First-principles data

Formula & Space group & Case & Method & Remark & Result \\
\hline
Rb$_2$TlIrO$_4$ & I-4m2, No. 119 & - & DFT (r2SCAN) & - & magnetisation μ$_{0M}$ 0.15 T \\
(H$_3$O)$_2$ZrF$_6$ & C2/c, No. 15 & - & r2SCAN+rVV10 & - & E above hull 0.0 meV per atom; cohesion energy 4.36 eV per atom; density ρ 2.99 g/cc \\
zinc tungsten tin oxide glass (W/(Zn+W+Sn) = 0.19, Sn/(Zn+W+Sn) = 0.12) & - & - & r2SCAN+rVV10 & a learned potential made the glass; this method failed its lab check; its conductivities tend to be low & Allen-Feldman thermal conductivity at 300 K 0.685 W/(m K); α(300 K) 0.269 mm²/s \\
CuAuSe$_4$ & P2$_1$/m, No. 11 & - & HSE06+SOC & - & undoped thermopower at 600 K with ∇T along the direction of best electrical conduction -412 μV K⁻¹; undoped thermopower at 900 K with ∇T along the direction of best electrical conduction -309 μV K⁻¹; S (undoped, second-best conducting axis, 300 K) 668 μV K⁻¹; S (undoped, second-best conducting axis, 600 K) 376 μV K⁻¹ \\
Ruddlesden–Popper Nd$_2$Ti$_2$O$_5$S$_2$ & - & holes & hybrid DFT (HSE06) & - & S (600 K, doping 1e+18 cm⁻³) 629 μV K⁻¹; S (600 K, doping 1e+19 cm⁻³) 431 μV K⁻¹; S (600 K, doping 1e+20 cm⁻³) 235 μV K⁻¹; S (600 K, doping 1e+21 cm⁻³) 94 μV K⁻¹ \\
CdIn4As4Se & R3m & - & r2SCAN+rVV10 & - & Bader partial charge averaged over Cd sites 0.72 e; Bader partial charge averaged over In sites 0.86 e; Bader partial charge averaged over As sites -0.83 e; Bader partial charge averaged over Se sites -0.83 e \\
BaZn$_2$(PO$_4$)$_2$ & P2$_1$/c, No. 14 & Al$_{Zn}$, crystallographic site 4e at (0.09, 0.68, 0.06), synthesis conditions most favoring the defect & r2SCAN with HSE06 band edges & - & formation energy at the VBM for charge state +1 -3.62 eV; formation energy at the VBM for charge state -1 7.24 eV \\
CaEuI$_4$ & P2/m, No. 10 & - & hybrid DFT (HSE06) & - & calculated lowest direct bandgap 3.07 eV; calculated E$_g$ (with SOC) 2.79 eV \\